## trigonal W2Si3C5 (space group P3m1, no. 156)
PBEsol results
lowest optical phonon at the zone centre (negative if imaginary): 52.18 cm⁻¹

## InAlGe2 (space group P4/mmm), on the lattice of InAlSn2
LDA results
lowest optical phonon at the zone centre (negative if imaginary): -25.94 cm⁻¹

## anti-ThCr2Si2-type La2BiO2, [001]–[100] shear strain: +1.12%
HSE06 results
lowest optical phonon at the zone centre (negative if imaginary): 56.41 cm⁻¹

## monoclinic ScInY2N4 (space group C2/m, no. 12)
PET-OMat-S+D3(BJ) (machine-learned potential) results
lowest optical phonon at the zone centre (negative if imaginary): 113.6 cm⁻¹

## cubic antiperovskite Ba3SnO
PBEsol results
lowest optical phonon at the zone centre (negative if imaginary): 40.40 cm⁻¹

## monoclinic LuYTa2O8 (space group P2, no. 3)
MACE-MPA-0+D3(BJ) (machine-learned potential) results
lowest optical phonon at the zone centre (negative if imaginary): 94.43 cm⁻¹

## TiMoSi2C4 (space group P3m1)
PBEsol results
lowest optical phonon at the zone centre (negative if imaginary): 93.21 cm⁻¹

## rhombohedral ordered Zn0.25Cd0.75Te (space group R3m, no. 160)
Stillinger-Weber (force field) results
lowest optical phonon at the zone centre (negative if imaginary): 34.43 cm⁻¹

## Zn2CdO3 (space group Immm)
r2SCAN results
lowest optical phonon at the zone centre (negative if imaginary): -96.65 cm⁻¹
mean electronic relative permittivity: 5.198
long-wavelength refractive index (mean over directions): 2.280

## GaAl3N3As (space group Cm)
r2SCAN results
lowest optical phonon at the zone centre (negative if imaginary): 112.8 cm⁻¹

## BeZn2S2Se (space group P3m1)
PBEsol results
lowest optical phonon at the zone centre (negative if imaginary): 55.04 cm⁻¹
mean electronic relative permittivity: 6.240
long-wavelength refractive index (mean over directions): 2.498

## orthorhombic Pb2ZnSSe2 (space group Imm2, no. 44)
MACE-MPA-0 (machine-learned potential) results
lowest optical phonon at the zone centre (negative if imaginary): 32.05 cm⁻¹

## Ti4NiZn (space group P4/mmm)
PBEsol results
lowest optical phonon at the zone centre (negative if imaginary): 120.3 cm⁻¹
resistivity from phonons at 300 K (in the basal plane): 39.16 μΩ cm
resistivity from phonons at 300 K (along c): 78.58 μΩ cm
electron-phonon coupling constant λ: 0.426
electrons' mean free path at 300 K: 3.326 nm

## TaNbAl6 (space group P4/mmm)
PBEsol results
lowest optical phonon at the zone centre (negative if imaginary): -176.8 cm⁻¹

## orthorhombic Ti2Mo2CN3 (space group Imm2, no. 44)
PET-OMat-S (machine-learned potential) results
lowest optical phonon at the zone centre (negative if imaginary): -96.16 cm⁻¹

## Pd7Cd (space group Fm-3m), +1.2% uniaxial strain along [110]
PBEsol results
lowest optical phonon at the zone centre (negative if imaginary): 92.24 cm⁻¹

## tetragonal Sc2CoGa (space group P4/mmm, no. 123)
r2SCAN results
lowest optical phonon at the zone centre (negative if imaginary): 128.7 cm⁻¹

## orthorhombic PdAg5 (space group Cmmm, no. 65), (100) plane strained biaxially by +2.4%
PBEsol results
lowest optical phonon at the zone centre (negative if imaginary): 87.31 cm⁻¹

## CdHgZn2Te4 (space group R3m)
PBEsol results
lowest optical phonon at the zone centre (negative if imaginary): 21.31 cm⁻¹

## tetragonal In8NP7 (space group P-4m2, no. 115)
r2SCAN results
lowest optical phonon at the zone centre (negative if imaginary): 62.15 cm⁻¹
mean lattice thermal conductivity at 300 K: 33.73 W/(m K)
lattice thermal conductivity across the c axis at 300 K: 33.56 W/(m K)
lattice thermal conductivity along the c axis at 300 K: 34.07 W/(m K)
mean lattice thermal conductivity at 300 K with a single isotope of each element: 33.89 W/(m K)

## tetragonal Cu2ZnGeTe4 (space group I-4, no. 82), uniaxial strain ε = +1% along [100]
PBEsol results
lowest optical phonon at the zone centre (negative if imaginary): 53.07 cm⁻¹

## In3Ga2P4Sb (space group Cm), +0.75% shear strain between [100] and [010]
MACE-MPA-0 (machine-learned potential) results
lowest optical phonon at the zone centre (negative if imaginary): 59.00 cm⁻¹

## monoclinic Bi2S3 (space group P2_1/m, no. 11)
HSE06 results
remark: doubtful: it relaxed to a cell whose proportions differ from the given one's by over 8%
lowest optical phonon at the zone centre (negative if imaginary): 38.69 cm⁻¹

## Rb2YScSe4 (space group P2/m)
r2SCAN results
lowest optical phonon at the zone centre (negative if imaginary): 59.47 cm⁻¹
mean electronic relative permittivity: 5.298
long-wavelength refractive index (mean over directions): 2.302